DFT results

We ran PBE on TiFeCo2Al2 (P-3m1) and found that its net magnetic moment is 0.00 μB/atom. We ran r²SCAN on tetragonal NiPd₃Zn (P4/nmm, no. 129) and found that its density is 10.75 g/cm³, its energy above competing phases is 35 meV/atom, its cohesive energy is 3.94 eV/atom and its states at Fermi level is 0.59 per eV per atom.